Computed values

At the r²SCAN0 level, CaSiF6 [R-3] shows a unit cell volume (hexagonal axes) of 322.1 Å³, a number of formula units Z of 3 and a volume per atom of 13.42 Å³.
At the GGA-PBE level, rutile-type ZrO2 [P42/mnm] shows a unit cell volume (Z = 2) of 78.51 Å³.